Within r²SCAN+rVV10, K₃MnNp₂Te₆ (space group #12) is found to have a nearest neighbours (Mn–Te) of 2.99 Å, a nearest neighbours (Np–Te) of 3.11 Å and a nearest neighbours (K–Te) of 3.46 Å.

Within r²SCAN with HSE06 band edges, lithium at the cadmium position in CdGaON (space group #29) is found to have a unpaired electrons (charge 0) of 1 and a unpaired electrons (charge -1) of 0.00.